Computed values

YCoZn$_{4}$ [F$\bar{4}$3m] by PET-MAD-S 1.6 (machine-learned potential) → unit cell volume 367.0 Å³, number of formula units Z 4
Cu2AgAl3 [P4/mmm] by r2SCAN+rVV10 → volume of the conventional unit cell 84.48 Å³, number of atoms in the cell 6
ZrOS [F$\bar{4}$3m] by DFT (r2SCAN) → cell volume V (12 atoms) 190.9 Å³
KBaMgGaSe$_{4}$ [I$\bar{4}$] by DFT (r2SCAN) → cell volume V 465.1 Å³, number of formula units Z 2
TiReSi [P$\bar{6}$2m] by DFT (r2SCAN) → unit cell volume 128.3 Å³, number of atoms in the cell 9
MgPd$_{2}$In [P4/mmm] by DFT (PBEsol) → unit cell volume (Z = 1) 65.41 Å³
Nb [Im-3m] by DFT (r2SCAN) → volume of the unit cell 36.02 Å³, number of atoms in the cell 2, volume per atom 18.01 Å³
V$_{5}$AuC$_{2}$ [Immm] by BEEF-vdW → cell volume 190.7 Å³, number of formula units Z 2
BaAg2SiSe2S2 [C2] by r2SCAN+rVV10 → conventional cell volume (Z = 2) 387.4 Å³
Ba2VNbO6 [P4/mmm] by DFT (PBEsol) → cell volume V 129.6 Å³, number of formula units Z 1
Co4Ni4Pd [I4/mmm] by DFT (r2SCAN) → unit-cell volume (Z = 2) 201.2 Å³
HgZn$_{3}$Se$_{2}$Te$_{2}$ [R3m] by CAM-B3LYP+SOC → unit cell volume (hexagonal axes) 662.2 Å³, number of formula units Z 3
Ga$_{2}$Al$_{2}$B$_{3}$P$_{7}$ [I$\bar{4}$m2] by DFT (PBEsol) → unit cell volume (Z = 2) 454.0 Å³, volume per atom 16.21 Å³
Ca$_{3}$Zn$_{2}$P$_{4}$ [C2/m] by DFT (PBEsol) → unit-cell volume 353.6 Å³, number of atoms in the cell 18
CaMgPd2O6 [Amm2] by hybrid DFT (HSE06) → volume of the conventional unit cell 209.9 Å³, number of atoms in the cell 20
Hf$_{2}$MoPd [Fm$\bar{3}$m] by DFT (r2SCAN) → cell volume V 285.4 Å³, number of atoms in the cell 16
Na2NiO2 [Immm] by SevenNet-l3i5 (machine-learned potential) → conventional cell volume (Z = 2) 127.7 Å³, volume per atom 12.77 Å³
CaIn$_{2}$S$_{4}$ [P$\bar{3}$m1] by DFT (LDA) → unit-cell volume 170.3 Å³, number of atoms in the cell 7
Zn4SSePoTe [I-4] by DFT (r2SCAN) → cell volume (16 atoms) 405.0 Å³
SiO$_{2}$ [I4/mmm] by SevenNet-0 (machine-learned potential) → unit cell volume 427.7 Å³, number of formula units Z 8, volume per atom 17.82 Å³
CaSnBi$_{2}$ [P4/mmm] by DFT (r2SCAN) → cell volume V 118.1 Å³, number of formula units Z 1
Sb$_{2}$AsTe$_{2}$ [C2/m] by rev-vdW-DF2 → unit-cell volume (20 atoms) 597.7 Å³
InGa$_{5}$B$_{2}$As$_{8}$ [R3m] by DFT (PBEsol) → volume of the unit cell (hexagonal axes) 1007 Å³, number of atoms in the cell 48, volume per atom 20.98 Å³
cubic K$_{3}$Bi by PBE+D3 → conventional cell volume (Z = 4) 650.2 Å³, volume per atom 40.64 Å³